formula, space group, method, result
CaAl2Te4, P4/nbm, r²SCAN+rVV10, electron DOS effective mass 0.29 m_0; CB effective density of states at 300 K 3.9e+18 per cm³; energy offset of the second conduction band from the first 1.01 eV; hole effective mass 0.55 m_0; density of states effective mass of holes 1.6 m_0; effective density of states in the valence band at 300 K 5e+19 per cm³
Rb2NaVSe4, Fddd, r²SCAN+rVV10, electron DOS effective mass 2.8 m_0; CB effective density of states at 300 K 1.1e+20 per cm³; energy offset of the second conduction band from the first 0.02 eV; hole effective mass 2.5 m_0; density of states effective mass of holes 3.8 m_0; effective density of states in the valence band at 300 K 1.9e+20 per cm³
ordered Cs0.5K0.5TlI2, P2/m, r²SCAN+rVV10, electron DOS effective mass 0.51 m_0; CB effective density of states at 300 K 9.1e+18 per cm³; energy offset of the second conduction band from the first 0.60 eV; hole effective mass 1.9 m_0; density of states effective mass of holes 3.7 m_0; effective density of states in the valence band at 300 K 1.8e+20 per cm³
MgTiIrAl, F-43m, DFT (r2SCAN), electron DOS effective mass 1.9 m_0; CB effective density of states at 300 K 6.5e+19 per cm³; energy offset of the second conduction band from the first 0.17 eV; hole effective mass 1.1 m_0; density of states effective mass of holes 4.4 m_0; effective density of states in the valence band at 300 K 2.3e+20 per cm³
ZrH2I2Br2, C2/m, r²SCAN+rVV10, electron DOS effective mass 3.1 m_0; CB effective density of states at 300 K 1.3e+20 per cm³; energy offset of the second conduction band from the first 1.52 eV; hole effective mass 3.3 m_0; density of states effective mass of holes 7.5 m_0; effective density of states in the valence band at 300 K 5.2e+20 per cm³
Tl2AgScCl6, I4/m, r²SCAN+rVV10, electron DOS effective mass 4.9 m_0; CB effective density of states at 300 K 2.8e+20 per cm³; energy offset of the second conduction band from the first 0.00 eV; hole effective mass 2.2 m_0; density of states effective mass of holes 7.7 m_0; effective density of states in the valence band at 300 K 5.3e+20 per cm³
Pa2NpO7, R-3m, DFT (r2SCAN), electron DOS effective mass 7.4 m_0; CB effective density of states at 300 K 5e+20 per cm³; CB1–CB2 separation within the CBM spin channel 0.06 eV; absolute energy difference between the majority- and minority-spin conduction band edges 0.77 eV; hole effective mass 11 m_0; density of states effective mass of holes 14 m_0
SrGd2Al2O7, I4/mmm, DFT (r2SCAN), electron DOS effective mass 1.3 m_0; CB effective density of states at 300 K 3.7e+19 per cm³; CB1–CB2 separation within the CBM spin channel 0.41 eV; hole effective mass 1.7 m_0; density of states effective mass of holes 4.3 m_0; effective density of states in the valence band at 300 K 2.2e+20 per cm³
Ca2In2O5, Pnma, DFT (r2SCAN), electron DOS effective mass 0.38 m_0; CB effective density of states at 300 K 5.8e+18 per cm³; energy offset of the second conduction band from the first 0.65 eV; hole effective mass 1.2 m_0; density of states effective mass of holes 2.7 m_0; effective density of states in the valence band at 300 K 1.1e+20 per cm³
C12H7CuF5N, P-1, r²SCAN+rVV10, electron DOS effective mass 2.7 m_0; CB effective density of states at 300 K 1.1e+20 per cm³; energy offset of the second conduction band from the first 0.17 eV; hole effective mass 2.5 m_0; density of states effective mass of holes 5.9 m_0; effective density of states in the valence band at 300 K 3.6e+20 per cm³
CaFeTi(PO4)3, R3c, r²SCAN+U, electron DOS effective mass 20 m_0; CB effective density of states at 300 K 2.2e+21 per cm³; CB1–CB2 separation within the CBM spin channel 0.05 eV; hole effective mass 2.2 m_0; density of states effective mass of holes 2.5 m_0; effective density of states in the valence band at 300 K 9.9e+19 per cm³
ordered CaW0.5Mo0.5O3, C2/m, r²SCAN+U, electron DOS effective mass 0.71 m_0; CB effective density of states at 300 K 1.5e+19 per cm³; CB1–CB2 separation within the CBM spin channel 0.14 eV; absolute energy difference between the majority- and minority-spin conduction band edges 0.68 eV; hole effective mass 2.9 m_0; density of states effective mass of holes 3.7 m_0
K2InPuBr6, P2_1/c, r²SCAN+rVV10, electron DOS effective mass 8.5 m_0; CB effective density of states at 300 K 6.2e+20 per cm³; CB1–CB2 separation within the CBM spin channel 0.00 eV; absolute energy difference between the majority- and minority-spin conduction band edges 1.64 eV; density of states effective mass of holes 17 m_0; effective density of states in the valence band at 300 K 1.8e+21 per cm³
dugganite-type Pb3Mn3(TeO6)(PO4)2, -, r²SCAN+U, electron DOS effective mass 0.49 m_0; CB effective density of states at 300 K 8.5e+18 per cm³; CB1–CB2 separation within the CBM spin channel 1.11 eV; absolute energy difference between the majority- and minority-spin conduction band edges 0.01 eV; hole effective mass 4.3 m_0; density of states effective mass of holes 4.1 m_0
MgMn6O12, Cc, r²SCAN+U, electron DOS effective mass 10 m_0; CB effective density of states at 300 K 7.9e+20 per cm³; CB1–CB2 separation within the CBM spin channel 0.01 eV; hole effective mass 10 m_0; density of states effective mass of holes 11 m_0; effective density of states in the valence band at 300 K 9.4e+20 per cm³
Ba2PbAs2O6, R-3m, DFT (r2SCAN), electron DOS effective mass 3.6 m_0; CB effective density of states at 300 K 1.7e+20 per cm³; energy offset of the second conduction band from the first 0.01 eV; hole effective mass 2.2 m_0; density of states effective mass of holes 9.0 m_0; effective density of states in the valence band at 300 K 6.8e+20 per cm³